We ran r2SCAN with HSE06 band edges on As incorporated on the P sublattice in monoclinic SnAu₃P₇ (P2₁/m) (site 2e at 0.26 0.25 0.71, in the growth that favours it most) and found that its formation energy with Fermi level in mid gap is 0.14 eV.

We ran r2SCAN with HSE06 band edges on B incorporated on the In sublattice in cubic InIrZrMg (F4̄3m) (in the growth that favours it most) and found that its formation energy with Fermi level in mid gap is 2.60 eV.

When an Ir-site vacancy in monoclinic Ir₃Si₅ (P2₁/c) (site 4e at 0.05 0.25 0.26, in the growth that favours it most) is calculated with r2SCAN with HSE06 band edges (remark: further charges may be stable), the formation energy with Fermi level in mid gap is 1.95 eV.

When an As self-interstitial in chalcopyrite MgSiAs₂ (I4̄2d) (in the growth that favours it most) is calculated with r2SCAN with HSE06 band edges, the formation energy with Fermi level in mid gap is 2.58 eV.

When Cl incorporated on the S sublattice in rhombohedral ordered Hf₀.₇₅Zr₀.₂₅S₂ (R3̄m) (site 6c at 0 0 0.25, in the growth that favours it most) is calculated with r2SCAN+rVV10 with HSE06 band edges, the formation energy with Fermi level in mid gap is -0.38 eV.

We ran r2SCAN+rVV10 with HSE06 band edges on vanadium incorporated on the Cd sublattice in cubic ordered CdTe₀.₇₅Se₀.₂₅ (P4̄3m) (in the growth that favours it most) and found that its formation energy with Fermi level in mid gap is 1.30 eV.

When Ba vacancy in Ba6SrZr(BO3)6 (R-3) (in the growth that favours it most) is calculated with r2SCAN with HSE06 band edges (remark: further charges may be stable), the formation energy with Fermi level in mid gap is 0.35 eV.

When P incorporated on the Ga sublattice in beta-Ga₂O₃ (C2/m) (site 4i at 0.09 0 0.29, in the growth that favours it most) is calculated with r2SCAN with HSE06 band edges (remark: further charges may be stable), the formation energy with Fermi level in mid gap is -1.57 eV.

We ran r2SCAN+rVV10 with HSE06 band edges on Co incorporated on the Mg sublattice in zinc-blende MgSe (in the growth that favours it most) (remark: further charges may be stable) and found that its formation energy with Fermi level in mid gap is 0.34 eV.

When H at an interstitial site in tetragonal InPS₄ (I4̄) (in the growth that favours it most) is calculated with r2SCAN with HSE06 band edges, the formation energy with Fermi level in mid gap is 1.42 eV.

When a Zn-site vacancy in tetragonal ordered Mg₀.₇₅Cd₀.₁₂₅Zn₀.₁₂₅O (P4/mmm) (in the growth that favours it most) is calculated with r2SCAN with HSE06 band edges (remark: further charges may be stable), the formation energy with Fermi level in mid gap is 0.27 eV.

We ran r2SCAN with HSE06 band edges on Li incorporated on the Sr sublattice in trigonal SnSrTeO₆ (P312) (in the growth that favours it most) (remark: further charges may be stable) and found that its formation energy with Fermi level in mid gap is 2.02 eV.

When O vacancy in Cd5OS4 (I-4m2) (in the growth that favours it most) is calculated with r2SCAN with HSE06 band edges (remark: further charges may be stable), the formation energy with Fermi level in mid gap is -0.44 eV.

When Mg incorporated on the Al sublattice in orthorhombic AlGaSr₂Se₅ (Cmc2₁) (in the growth that favours it most) is calculated with r2SCAN+rVV10 with HSE06 band edges (remark: further charges may be stable), the formation energy with Fermi level in mid gap is -0.50 eV.

When a Cd self-interstitial in tetragonal CdKSb (P4/nmm) (in the growth that favours it most) is calculated with r2SCAN+rVV10 with HSE06 band edges (remark: further charges may be stable), the formation energy with Fermi level in mid gap is 1.93 eV.

When S on O's site in magnesite (MgCO3) (R-3c) (in the growth that favours it most) is calculated with r2SCAN with HSE06 band edges (remark: further charges may be stable), the formation energy with Fermi level in mid gap is 2.21 eV.

We ran r2SCAN with HSE06 band edges on O incorporated on the Se sublattice in orthorhombic PtGeSe (Pca2₁) (in the growth that favours it most) and found that its formation energy with Fermi level in mid gap is 1.56 eV.

We ran r2SCAN+rVV10 with HSE06 band edges on O incorporated on the Sb sublattice in monoclinic Al₂Cs₃Sb₃ (P2₁/m) (site 2e at 0.68 0.25 0.27, in the growth that favours it most) and found that its formation energy with Fermi level in mid gap is 1.25 eV.

We ran r2SCAN with HSE06 band edges on C incorporated on the P sublattice in CdGeP₂ chalcopyrite (in the growth that favours it most) and found that its formation energy with Fermi level in mid gap is 2.22 eV.